formula	symmetry	case	functional	remark	E$_{form}$ [eV/atom]	observed
orthorhombic Mg$_{6}$PtO$_{8}$ (magnesium platinum oxide)	Cmmm	-	r2SCAN meta-GGA	-	-2.48	-
Li2Sr2BeO4	P-1	-	r2SCAN meta-GGA	-	-2.56	-
MgAgAs-type SnAuLu	-	-	r2SCAN meta-GGA	-	-0.88	-
RbAgSe	Cmcm	-	r²SCAN+rVV10	-	-0.77	-
monoclinic In$_{2}$Se$_{3}$ (indium(III) selenide)	C2/m	-	r2SCAN meta-GGA	-	-0.67	In2Se3 (phase not stated): formation enthalpy = -82 kcal/mol (298 K)
AlPb2Cl7	Pmn21, orthorhombic	-	r²SCAN+rVV10	-	-1.60	-
tetragonal RhCuH (rhodium copper hydride)	P4/mmm	-	r2SCAN meta-GGA	-	0.03	-
orthorhombic Ag$_{2}$PbP$_{2}$ (silver lead phosphide)	Cmcm	-	r²SCAN+rVV10	-	0.07	-
orthorhombic Rb$_{2}$Mn$_{3}$SnAs$_{4}$ (rubidium manganese tin arsenide)	C222	-	r²SCAN+rVV10	-	-0.55	-
tetragonal CsN$_{2}$ (cesium nitride)	I4/mmm	-	GGA-PBEsol	-	-0.23	-
Ca2N	R-3m	-	PBEsol+D3(BJ)	doubtful: it includes the strain energy of another functional's geometry	-0.93	-
NaNbO2F2	Cmc21	no spin	r²SCAN+rVV10	-	-3.10	-